Calculations on MgIrGe (magnesium iridium germanide) in P$\bar{6}$2m, hexagonal with DFT-PBEsol yield a shear modulus (Hill average) of 56.60 GPa, a Young's modulus (Hill average) of 151.2 GPa, an elastic constant C11 of 269.0 GPa, an elastic constant C12 of 127.4 GPa, an elastic constant C13 of 108.0 GPa and an elastic constant C33 of 188.3 GPa.
Calculations on GeTe$_2$ in I4/mcm, tetragonal with DFT-PBEsol yield a highest zone-centre vibration of the computed cell of 153.6 cm⁻¹.
Calculations on Sc2Ir5GaSi2 in P4/mbm with DFT-r2SCAN yield a plasma frequency of 4.06 eV, a rms Fermi velocity of 5.80 ×10⁵ m/s, a resistivity times mean free path of 19.3 ×10⁻¹⁶ Ω m², a lowest plasma frequency of 1.88 eV, a highest plasma frequency of 6.52 eV and a resistivity times mean free path along best axis of 7.82 ×10⁻¹⁶ Ω m².
Calculations on electrons in the conduction band of Al$_2$GeTe in I$\bar{4}$2d, tetragonal with HSE06+SOC yield a highest power factor over relaxation time (300 K) of 9.4 ×10¹⁰ W/(m K² s), a highest power factor over relaxation time (600 K) of 26 ×10¹⁰ W/(m K² s) and a highest power factor over relaxation time (900 K) of 60 ×10¹⁰ W/(m K² s).
With DFT-r2SCAN, we obtain for tetragonal AlBiCo2Nb2 in I-42d (calculated at 600 K) a median free path (heat carriers) of 40 nm, a median speed (heat carriers) of 2.8 km/s and a median lifetime (heat carriers) of 12 ps.
With r2SCAN+U, we obtain for Ba2Sr6MnTi7O22 in Cmm2 an electrons per atom (filled shells, Ba 5p) of 5.9, a band centre from the valence band top (filled shells, Ba 5p) of -12.11 eV, an electrons per atom (filled shells, Mn 3d) of 5.2, a band centre from the valence band top (filled shells, Mn 3d) of -3.33 eV, an electrons per atom (filled shells, Ti 3d) of 2.0 and a band centre from the valence band top (filled shells, Ti 3d) of -4.82 eV.
With r2SCAN+U+rVV10, we obtain for GeV$_2$Br$_6$ in C2/m, monoclinic an electron effective mass of 0.89 electron masses.
Calculations on the (001) surface plane of Y$_2$CoF$_8$ (yttrium cobalt fluoride) in C2/m, monoclinic (F-terminated, with 2 F beneath, from the bulk band edges) with DFT-HSE06 yield a surface ionization energy of 7.55 eV.
Calculations on RbNd(CO3)2 in C2/c with DFT-r2SCAN (remark: 4f levels left out) yield an energy above hull of 0.0 meV/atom and a density of 4.01 g/cm³.
Calculations on wurtsalt ZnZrN$_2$ with DFT-r2SCAN yield a lattice thermal conductivity in its best direction at 300 K by the Boltzmann equation in r2SCAN of 8.31 W/(m K).
With DFT-r2SCAN, we obtain for elpasolite-type K$_2$LiFeF$_6$ a bulk modulus of 55 GPa.
With PET-MAD-S 1.6 (machine-learned potential), we obtain for the Mg-Pd-Zn compound Mg$_3$Pd$_3$Zn$_2$ in Immm, orthorhombic a volume of 15.4 Å³ per atom.
With DFT-r2SCAN, we obtain for Y$_5$Si$_2$ (yttrium silicide) in Pnma, orthorhombic a density of 4.33 g/cm³, an energy above competing phases of 37 meV/atom, a cohesive energy of 4.84 eV/atom and a states at Fermi level of 0.63 per eV per atom.
Calculations on YPt$_6$B$_2$ (yttrium platinum boride) in P6/mmm, hexagonal with DFT-r2SCAN yield an electrons per atom (filled shells, Y 4d) of 1.8, a band centre from the Fermi level (filled shells, Y 4d) of -3.43 eV, an electrons per atom (filled shells, Pt 5d) of 8.9, a band centre from the Fermi level (filled shells, Pt 5d) of -3.83 eV, an electrons per atom (filled shells, B 2p) of 2.5 and a band centre from the Fermi level (filled shells, B 2p) of -5.58 eV.
Calculations on chalcopyrite ZnSnP$_2$ in I$\bar{4}$2d, tetragonal (+0.8% isotropic strain within the (100) plane) with DFT-r2SCAN yield a volume of 22.8 Å³ per atom.
With DFT-r2SCAN, we obtain for BiSnO$_2$F in P2$_1$/m, monoclinic a r2SCAN gap without the coupling of 2.14 eV.